{"compound": "Ca₃IrN₃ (calcium iridium nitride)", "space_group": "P6₃/m", "method": "r2SCAN meta-GGA", "Im ε_inter at ħω = 3 eV": 1.3, "Im ε_inter at ħω = 5 eV": 5.3}